First-principles data

| Formula | Functional | Remark | Glass-limit thermal conductivity at 300 K from Cahill's formula [W/m-K] | High-temperature limit of the Cahill-Pohl minimum thermal conductivity [W/m-K] | Compressional wave velocity [km s⁻¹] | Transverse acoustic velocity [km s⁻¹] |
|---|---|---|---|---|---|---|
| Ge14Sb20Te16Se50 glass | r²SCAN+rVV10 | a learned potential made the glass; its conductivities tend to be high | 0.24 | 0.24 | 2.10 | 1.12 |
| As40Te50Se10 glass | r²SCAN+rVV10 | a learned potential made the glass; its conductivities tend to be high | 0.25 | 0.26 | 2.21 | 1.21 |
| Si20B72C8 glass (2.234 g/cm3) | r²SCAN+rVV10 | a learned potential made the glass | 1.7 | 2.6 | 10.3 | 6.37 |